Simulation summary

Calculations on AgPtTeO6 in C2/c (at 300 K) with DFT-r2SCAN yield a median group speed of heat-carrying modes in the direction of poorest heat conduction of 1.2 km s⁻¹ and a median lifetime of heat-carrying phonons along the direction of lowest thermal conductivity of 20 ps.